crystal, symmetry, method, result
Mo3Ni, "Pm-3n, No. 223", LDA, volume of the unit cell 110.2 Å³; number of atoms in the cell 8
BiGeSbTe4, I-4m2, GGA-PBEsol, volume of the unit cell 444.4 Å³; number of atoms in the cell 14
ZnCd2Hg3S3Te3, "Cm, No. 8", r2SCAN+rVV10, volume of the unit cell 690.6 Å³; number of atoms in the cell 24
Li2VOF5, "P31, No. 144", PBE+U, volume of the unit cell 285.9 Å³; number of formula units Z 3; volume per atom 10.59 Å³
Ba8Pt3, "R-3, No. 148", r²SCAN, "volume of the unit cell (hexagonal axes, 33 atoms) 1496 Å³"
SrBiS2F, "P4/nmm, No. 129", PET-MAD-S 1.6+D3(BJ) (machine-learned potential), volume of the unit cell (10 atoms) 225.9 Å³
Sc2O, "P-3m1, No. 164", revTPSS, volume of the unit cell (3 atoms) 46.70 Å³; volume per atom 15.57 Å³
Zr4C2NO, "P2/m, No. 10", SevenNet-l3i5 (machine-learned potential), volume of the unit cell (8 atoms) 102.0 Å³
V4GaSnC2, "P-6m2, No. 187", AM05, volume of the unit cell 99.21 Å³; number of atoms in the cell 8
K2LiAsO4, "P21/c, No. 14", GGA-PBEsol, volume of the unit cell 1004 Å³; number of atoms in the cell 64
FrPH, "P1, No. 1", r2SCAN+rVV10, volume of the unit cell 196.9 Å³; number of atoms in the cell 6; volume per atom 32.82 Å³
B2 LaMg, Pm-3m, r²SCAN, volume of the unit cell 63.30 Å³; number of formula units Z 1
HgO, "F-43m, No. 216", LDA, volume of the unit cell 136.7 Å³; number of atoms in the cell 8
SrPbMo2O8, "I-4, No. 82", OFR2, volume of the unit cell 349.4 Å³; number of atoms in the cell 24; volume per atom 14.56 Å³
Mg2PdAl, "P63/mmc, No. 194", PET-OMAD-S (machine-learned potential), volume of the unit cell 142.2 Å³; number of formula units Z 2
TiAs2O6ClF, "P3, No. 143", r2SCAN+D3(BJ), volume of the unit cell 175.6 Å³; number of formula units Z 1; volume per atom 15.96 Å³
Zr3ZnIn2, "P4/mmm, No. 123", SG4, volume of the unit cell (6 atoms) 120.8 Å³
TaCoSi, "F-43m, No. 216", r²SCAN, volume of the unit cell 174.9 Å³; number of atoms in the cell 12
SrTaH7, "P21/m, No. 11", r²SCAN, volume of the unit cell (Z = 2) 178.1 Å³; volume per atom 9.896 Å³
Nb3CrC4, Pm-3m, SCAN+rVV10, volume of the unit cell 86.11 Å³; number of formula units Z 1
MgTeO4, "I-4, No. 82", GGA-PBEsol, volume of the unit cell 260.5 Å³; number of formula units Z 2
MgAlGaHfO6, "R3, No. 146", r²SCAN, "volume of the unit cell (hexagonal axes, 30 atoms) 302.5 Å³"
Mn3MoO6, "R3, No. 146", r²SCAN, "volume of the unit cell (hexagonal axes, Z = 3) 332.7 Å³; volume per atom 11.09 Å³"
ZrPtGe2, Pmma, MACE-MPA-0 (machine-learned potential), volume of the unit cell 141.8 Å³; number of atoms in the cell 8
CoCuPd8, "Cmmm, No. 65", r²SCAN, volume of the unit cell 286.3 Å³; number of formula units Z 2
IrSi2, "Pnnm, No. 58", r2SCAN+rVV10, volume of the unit cell (6 atoms) 92.84 Å³
CrRuSbO7, "P1, No. 1", r2SCAN+U+rVV10, volume of the unit cell (Z = 8) 919.2 Å³
Cs2TlIrCl6, Fm-3m, vdW-DF-cx, volume of the unit cell 1166 Å³; number of formula units Z 4; volume per atom 29.15 Å³
Sr3Al5P, "Pmmn, No. 59", r²SCAN, volume of the unit cell 914.0 Å³; number of atoms in the cell 36
NiPt4Al5, "P4/mmm, No. 123", PET-OMat-S (machine-learned potential), volume of the unit cell (Z = 1) 142.2 Å³; volume per atom 14.22 Å³
Cd3SnTe4, "I-42m, No. 121", LDA, volume of the unit cell 577.0 Å³; number of formula units Z 2; volume per atom 36.06 Å³
Ti8Pb3SiN4, "R-3m, No. 166", HSE, volume of the unit cell (hexagonal axes) 694.0 Å³; number of atoms in the cell 48